{"compound": "Zr₃Cu₄Sn₂", "space_group": "P6̄2m", "method": "DFT-r2SCAN", "Vzz(Zr) [×10²¹ V/m²]": -3.34, "(Vxx − Vyy)/Vzz at the Zr site": 0.02, "unsigned quadrupole coupling constant (QCC) of Zr [MHz]": 14.2, "highest zero-field quadrupole resonance frequency of the Zr nuclei [MHz]": 4.26, "Vzz(Sn) [×10²¹ V/m²]": -8.74, "(Vxx − Vyy)/Vzz at the Sn site": 0.00}
{"compound": "Fe₃NiAl₄", "space_group": "P4/mmm", "method": "DFT-r2SCAN", "Vzz(Ni) [×10²¹ V/m²]": 1.88, "(Vxx − Vyy)/Vzz at the Ni site": 0.00, "unsigned quadrupole coupling constant (QCC) of Ni [MHz]": 7.38, "highest zero-field quadrupole resonance frequency of the Ni nuclei [MHz]": 3.69}